DFT results

crystal	symmetry	case	method	remark	result
Hf2NbCN2	P3m1, trigonal	-	PBEsol	-	density of states within about 0.2 eV of the Fermi level 0.290 states/eV per atom; shear modulus (Hill average) 183.4 GPa; Young's modulus (Hill average) 452.3 GPa; elastic constant C11 515.6 GPa; elastic constant C12 143.6 GPa; elastic constant C13 187.3 GPa
Fe3In2	R-3m	+1% biaxial strain in the (0001) plane	r2SCAN	-	density of states within about 0.2 eV of the Fermi level 0.780 states/eV per atom; spin polarisation near the Fermi level -54.68 %; largest spin moment on one atom 2.507 μB
PtCu3	P-6m2, hexagonal	-	PBEsol	-	density of states within about 0.2 eV of the Fermi level 0.349 states/eV per atom; mean Fermi velocity 8.339 10⁵ m/s; Drude plasma energy (mean over directions) 7.337 eV; Drude plasma energy (in the basal plane) 7.803 eV; Drude plasma energy (along c) 6.301 eV; resistivity times mean free path, ρλ (mean over directions) 7.883 10⁻¹⁶ Ω m²
WMo3N2	Imm2	-	PBEsol	-	density of states within about 0.2 eV of the Fermi level 0.553 states/eV per atom
Ca2N	R-3m, rhombohedral	-	PBE+D3(BJ)	-	density of states within about 0.2 eV of the Fermi level 0.298 states/eV per atom; mean Fermi velocity 4.613 10⁵ m/s
ordered AlSb0.5P0.5	R-3m, rhombohedral	-	PBEsol	-	density of states within about 0.2 eV of the Fermi level 0.366 states/eV per atom; mean Fermi velocity 8.780 10⁵ m/s; Drude plasma energy (mean over directions) 6.694 eV; Drude plasma energy (in the basal plane) 6.955 eV; Drude plasma energy (along c) 6.138 eV; resistivity times mean free path, ρλ (mean over directions) 10.97 10⁻¹⁶ Ω m²
L12 Ni3Si	-	-	r2SCAN	doubtful	density of states within about 0.2 eV of the Fermi level 0.469 states/eV per atom
LaCu2	P6/mmm, hexagonal	P = 5 GPa	PBEsol	-	density of states within about 0.2 eV of the Fermi level 0.601 states/eV per atom; mean Fermi velocity 5.355 10⁵ m/s; Drude plasma energy (mean over directions) 5.372 eV; Drude plasma energy (in the basal plane) 5.754 eV; Drude plasma energy (along c) 4.512 eV; resistivity times mean free path, ρλ (mean over directions) 10.58 10⁻¹⁶ Ω m²
CuPt-type PtAg	-	-	revPBE	-	density of states within about 0.2 eV of the Fermi level 0.436 states/eV per atom; mean Fermi velocity 8.027 10⁵ m/s
Zr	Fm-3m	-	PW91	-	density of states within about 0.2 eV of the Fermi level 1.428 states/eV per atom; mean Fermi velocity 5.085 10⁵ m/s; Drude plasma energy (mean over directions) 6.890 eV; resistivity times mean free path, ρλ (mean over directions) 5.680 10⁻¹⁶ Ω m²
WB	P-6m2	-	PBE	-	density of states within about 0.2 eV of the Fermi level 0.848 states/eV per atom; mean Fermi velocity 4.262 10⁵ m/s
Ti2NbCN2	I4/mmm, tetragonal	lattice parameters set to Ti2VCN2 values	PBEsol	-	density of states within about 0.2 eV of the Fermi level 0.304 states/eV per atom; Drude plasma energy (mean over directions) 6.866 eV; Drude plasma energy (in the basal plane) 7.886 eV; Drude plasma energy (along c) 4.129 eV; resistivity times mean free path, ρλ (mean over directions) 8.056 10⁻¹⁶ Ω m²; resistivity times mean free path, ρλ (in the basal plane) 6.210 10⁻¹⁶ Ω m²